Simulation summary

## C8Si7Zr (#156)
PET-OMat-S (machine-learned potential) results
conventional cell volume (Z = 1): 179.2 Å³

## FeMnMoZn (#216)
MS2 results
remark: doubtful
cell volume V (16 atoms): 213.3 Å³
volume per atom: 13.33 Å³

## LiO (P42/mnm)
BLYP results
volume of the unit cell: 84.47 Å³
number of atoms in the cell: 8

## BrInSe (#156)
optB88-vdW results
cell volume: 86.59 Å³
number of atoms in the cell: 3